Compound  Symmetry  Functional  Computed band gap [eV]
BaSbSe2F  P-1  hybrid DFT (HSE06)  1.88
CdMg4S2Se3  R3m  hybrid DFT (HSE06)  3.15
MgCd2S3  Immm  DFT (PBEsol)  0.58
Fe₄Pd₃Pt intermetallic  No. 51  hybrid DFT (HSE06)  0.00
Ba2LaTe3  P-3m1  r²SCAN+rVV10  0.00
thallium chromium iridium oxide TlCrIrO₆  No. 149  hybrid DFT (HSE06)  0.00
TiPoO4  I41/a  r²SCANh  3.78
Ta₄Nb intermetallic  No. 166  hybrid DFT (HSE06)  0.00